Within r2SCAN, HfNbN2 in R-3m is found to have a bulk modulus of 294 GPa.

Within PET-MAD-S 1.6 (machine-learned potential), SrSn2S3 in P-3m1 is found to have a bulk modulus of 54 GPa.

La2ThS5 in Pnma was studied in r2SCAN, where its bulk modulus equals 72 GPa.

Rh3IrSn4 in Pm was studied in r2SCAN, where its bulk modulus equals 134 GPa.

ScMoN2 in R-3m was studied in r2SCAN, where its bulk modulus equals 256 GPa.

Within r2SCAN, Pd2Cu5Au in I4/mmm is found to have a bulk modulus of 167 GPa.

Within SevenNet-l3i5 (machine-learned potential), Sc2PdCu2 in I4/mmm is found to have a bulk modulus of 114 GPa.

Ba2C6F3 in P-3m1 was studied in r2SCAN, where its bulk modulus equals 119 GPa.

MgCdSnS3 in P3m1 was studied in PET-OMat-S (machine-learned potential), where its bulk modulus equals 64 GPa.

Within r2SCAN+U, BaNd2CoO5 in Immm is found to have a bulk modulus of 130 GPa.

Within r2SCAN, ThSiTe in I4/mmm is found to have a bulk modulus of 76 GPa.

BaCuSi2P3 in P21/m was studied in r2SCAN, where its bulk modulus equals 42 GPa.

K4LiBi11Fe12O38 in F-43m was studied in r2SCAN+rVV10, where its bulk modulus equals 96 GPa.

NaLiBi in Pmmn was studied in r2SCAN+rVV10, where its bulk modulus equals 28 GPa.

Within r2SCAN+U, manganese fluosilicate in P21/c is found to have a bulk modulus of 28 GPa.

CoAu2Sn4 in C2/m was studied in r2SCAN, where its bulk modulus equals 81 GPa.

Within r2SCAN, YMnNiP2 in I-4m2 is found to have a bulk modulus of 108 GPa.

Within PBEsol, TiRh4 in I4/mmm is found to have a bulk modulus of 254 GPa.

Within PBEsol, Sc2Zr2O7 in Fd-3m is found to have a bulk modulus of 175 GPa.

Li2FeO3 in C2/m was studied in r2SCAN+U, where its bulk modulus equals 108 GPa.

LiEuO2 in Pnma was studied in r2SCAN, where its bulk modulus equals 110 GPa.

AgTeSe3 in C2/m was studied in r2SCAN+rVV10, where its bulk modulus equals 26 GPa.

Zr4MoGe3 in I4/mcm was studied in PET-MAD-S 1.6 (machine-learned potential), where its bulk modulus equals 126 GPa.

LiB13C2 in Imma was studied in r2SCAN, where its bulk modulus equals 207 GPa.

Within PBEsol, AuInTe2 in P-4m2 is found to have a bulk modulus of 50 GPa.

Na6HgCl8 in Fm-3m was studied in r2SCAN, where its bulk modulus equals 23 GPa.

Within PET-OMat-S (machine-learned potential), Ta4CN3 in Cmm2 is found to have a bulk modulus of 329 GPa.

Rb2NaRhBr6 in P-3m1 was studied in PBEsol, where its bulk modulus equals 9 GPa.

Within r2SCAN, Mg6Sb2PN in Fm-3m is found to have a bulk modulus of 69 GPa.

SiB20P20 in P1 was studied in r2SCAN, where its bulk modulus equals 166 GPa.

Yb2ZnOsO6 in C2/m was studied in r2SCAN, where its bulk modulus equals 165 GPa.

Within r2SCAN, In4AsS3 in I4/mmm is found to have a bulk modulus of 69 GPa.